DFT results

[r²SCAN+rVV10] C17H38N4O3 (space group P1): C44 = 5.1 GPa, C55 = 5.2 GPa, C66 = 3.5 GPa, C14 = 2.0 GPa, C15 = -1.7 GPa, C16 = 0.8 GPa
[DFT-r2SCAN] ScGeTe (space group P4/nmm): C11 = 146 GPa, C12 = 43.2 GPa, C13 = 40.4 GPa, C33 = 80.5 GPa, C44 = 33.8 GPa, C66 = 70.7 GPa
[DFT-r2SCAN] AuPdYLa (space group Amm2): C11 = 109 GPa, C12 = 62.1 GPa, C13 = 70.4 GPa, C22 = 94.5 GPa, C23 = 63.8 GPa, C33 = 123 GPa
[DFT-r2SCAN] PdRhZr2 (space group Amm2): C44 = 15.5 GPa, C55 = 50.4 GPa, C66 = 67.5 GPa